{"compound": "Ga2AlAs3", "space_group": "P3m1", "method": "GFN1-xTB (tight binding)", "volume of the conventional unit cell [Å³]": 139.3, "number of atoms in the cell": 6}